formula	functional	specific heat at 300 K [J/(g K)]
beta-Ga₂Se₃	DFT-r2SCAN	0.314